DFT results

Calculations on Zn(OH)I (space group Cc) with r2SCAN+rVV10 yield a volume of 21 Å³/atom. With r2SCAN+D4, we obtain for LiAl(CN2)2 (space group I-42d) a density of 1.91 g/cm³ and an energy above competing phases of 54 meV/atom. With SevenNet-l3i5+D3(BJ) (machine-learned potential), we obtain for a 2D sheet of NbS$_{2}$Br$_{2}$ (space group P-1) (2-layer) a cleavage energy of 0.3 J/m2. With vdW-DF, we obtain for ZnSiN$_{2}$ (space group R3m) (-1.5% biaxial strain parallel to (0001)) a mean electron effective mass of 0.23 m_e.